DFT (r2SCAN) predicts that PtHf6Sb2 (P-62m, #189) has a plasma frequency ωp of 3.46 eV, a Fermi-surface rms average of vF of 4.47 ×10⁵ m/s, an interconnect figure of merit ρλ of 18.7 ×10⁻¹⁶ Ω m², an ωp,min of 1.53 eV, a largest principal value of ωp of 5.58 eV and a resistivity–mean free path product along the best axis of 7.20 ×10⁻¹⁶ Ω m².
DFT (PBEsol) gives Pd2LaBaAs2 (P-3m1, #164) a cell volume per atom of 23 Å³ per atom.
r²SCAN+rVV10 predicts that a (011) slab of SbAsO4 (P2_1/m, #11) (terminated by half a plane of O, with AsO, half a plane of O and Sb beneath) has a γ_surf of 0.7 J m⁻².
r²SCAN+rVV10 shifted to the HSE06 gap predicts that Bi2SbS4Br (C2/m) has a static refractive index n(0) of 3.74, an ion-clamped dielectric constant of 14.0, a n(589 nm) of 4.16, a long-wavelength birefringence of 0.275, a Δn(589 nm) of 0.615 and a threshold energy for direct absorption of 1 per micrometer of 1.18 eV.
DFT (r2SCAN) gives ScAg7F12 (R-3, #148) a shear modulus of 10.8 GPa, a Young's modulus E of 30.4 GPa, a Poisson ratio (ν) of 0.41, a theoretical density of 5.78 g/cm^3, a bulk modulus under hydrostatic loading of 52.2 GPa and an AU of 0.55.
DFT (r2SCAN) predicts that Y3Rh4In (P4/mmm) has an Y 4d contribution to N(EF) in states per eV per Y atom of 0.28, a Rh 4d contribution to N(EF) in states per eV per Rh atom of 0.39, an In 5s contribution to N(EF) in states per eV per In atom of 0.030 and an In 5p contribution to N(EF) in states per eV per In atom of 0.38.
Experimentally, CuSbS2 (Pnma) has a surface ionisation energy of 4.98 eV (XPS). r²SCAN+D4 predicts that the (001) surface of chalcostibite CuSbS2 (Pnma) has a surface ionisation energy of 4.4 eV.
DFT (r2SCAN) gives the 121Sb Mössbauer spectrum of Ti6MnSb2 (P-62m) an isomer shift at Sb nuclei (InSb standard) of 2.07 mm/s, an antimony nuclear quadrupole coupling e²Qq of -2.50 mm/s, a Vzz(Sb) of 5.70 ×10²¹ V/m² and an EFG asymmetry (Sb) of 0.04.
r²SCAN+rVV10 predicts that tetragonal Sr3Ti2O7(001) with a cubic calcium sulfide (100) overlayer, lattice match 2 has an interfacial work of separation of 0.466 J m⁻², a shortest interfacial contact distance of 2.29 angstrom and a dipole potential step across the interface of 0.802 eV.
DFT (r2SCAN) predicts that CsLi2S3H3 (P2_1/m, #11) has a stiffness coefficient c11 of 22.1 GPa, a stiffness coefficient c12 of 10.9 GPa, a stiffness coefficient c13 of 4.9 GPa, a stiffness coefficient c22 of 27.3 GPa, a stiffness coefficient c23 of 13.1 GPa and a stiffness coefficient c33 of 23.9 GPa.
DFT (r2SCAN) gives BaCaPt8B2 (P6/mmm) an intensity reflection coefficient at 450 nm of 50 %, an intensity reflection coefficient at 550 nm of 54 %, an intensity reflection coefficient at 633 nm of 57 % and an intensity reflection coefficient at 650 nm of 57 %.
DFT (r2SCAN) gives Ti3Ba4O10 (Fmm2, #42) a lattice contribution to the thermal conductivity at room temperature, maximized over direction (Boltzmann equation, r2SCAN functional) of 4.22 W/(m·K).
hybrid DFT (HSE06) gives VAlCa2O5 (Cm, #8) a calculated Eg (direct) of 2.78 eV.
DFT (r2SCAN) gives CuEuSmS3 (Pnma, #62) a cell volume per atom of 22 Å³ per atom.
r²SCAN+rVV10 gives C3H4CuN3S (P2_1/c, #14) a bulk/shear modulus ratio of 2.11, a longitudinal wave velocity of 4.12 km s⁻¹, a speed of sound (transverse waves) of 2.22 km s⁻¹, a Debye-averaged speed of sound of 2.48 km s⁻¹, a Debye temperature TD of 345 K and a minimum lattice thermal conductivity κ_min of 1.0 W/(m·K).
DFT (r2SCAN) gives Zn3Li4RbF12 (Im-3, #204) a site-projected magnetic moment of Zn of 0.11 μ_B and a site-projected magnetic moment of F of 0.06 μ_B.
r²SCAN+rVV10 gives Sr8Bi5As (I-4) (remark: metallic, and in good metals electrons carry most of the heat) a bulk/shear modulus ratio of 2.12, a longitudinal wave velocity of 3.01 km s⁻¹, a speed of sound (transverse waves) of 1.62 km s⁻¹, a Debye-averaged speed of sound of 1.81 km s⁻¹, a Debye temperature TD of 164 K and a minimum lattice thermal conductivity κ_min of 0.32 W/(m·K).
PET-MAD-S 1.6 (machine-learned potential) predicts that Mo6CuAl (Pm-3) has a cell volume per atom of 15 Å³ per atom.
DFT (r2SCAN) predicts that IrFeMg2P2 (Ibam, #72) has a largest local spin moment inside an integration sphere of 1.54 μ_B.
DFT (r2SCAN) gives In2MoTi3 (Cmmm, #65) a cell volume per atom of 18 Å³ per atom.
EAM (force field) gives Cu5Fe3 (P2/m, #10) (pressurized to 8 GPa) a cell volume per atom of 11 Å³ per atom.
DFT (r2SCAN) gives a (100) slab of Sn2NiMgLa (P4/nmm, #129) (Sn2NiMgLa-terminated, with Sn2NiMgLa beneath) an E_vac − EF of 4.0 eV.
HSE06, on the structure from r²SCAN+U, of the electrons alone, at long wavelengths predicts that CrCaP2O7 (Cc, #9) has a HSE06 refractive index of 1.665 and a birefringence at the HSE06 level of 0.021.
r²SCAN+rVV10 with HSE06 band edges gives trigonal magnesium bromide (0001) covered by cubic MgAg(110) (remark: this method failed a lab check: a barrier's change between two metals on one substrate) an electron injection barrier of 1.04 eV and a hole injection barrier of 4.42 eV.
DFT (LDA) gives a neutral As vacancy in B2PAs (Cm) (under +1.2% of biaxial strain in the (10-10) plane ({211} on the underlying cubic axes), 36-atom cell, from the pure elements) (remark: doubtful: it includes the strain energy of another functional's geometry) an energy of formation of 5.6 eV.
TASK predicts that Al3Ga2O8 (C2/m, #12) ((010) biaxial strain, ε∥ = +2%, ε⊥ = 0) has a D(E) averaged from about 0.4 eV below to about 0.4 eV above EF of 0.415 states/eV per atom.
r²SCAN with HSE06 band edges gives Ta_i in diamond-cubic germanium (Δμ at the growth limit of lowest defect ΔHf) a formation energy in the -3 charge state with the Fermi level at the valence band maximum of 8.18 eV.
Experiment gives ZnO0.5S0.5 (alloy) a band gap of 2.6 eV (film). B1WC gives Zn2OS (Pmmn, #59) a calculated band-gap energy of 2.2 eV.
r²SCAN+rVV10 gives MgPbBr4 (P2/m, #10) an energy above the hull (EAH) of 48 meV/atom, a cohesion energy of 3.14 eV per atom, a theoretical density of 4.95 g/cm^3 and a formation energy with SOC of -1.286 eV per atom.
r²SCAN+rVV10 gives tetragonal strontium molybdate (001) with a cubic platinum(100) overlayer a shortest interfacial contact distance of 2.11 angstrom and a dipole potential step across the interface of 1.46 eV.
r²SCAN with HSE06 band edges predicts that Pt7Cu on GaN(10-10) (remark: this method failed its lab check) has an electron injection barrier of 1.56 eV and a hole injection barrier of 1.59 eV.
hybrid DFT (HSE06) predicts that Te 3d5/2 core electrons in hexagonal GST225 (P-3m1, #164) has a BE relative to the VBM of 569.52 eV.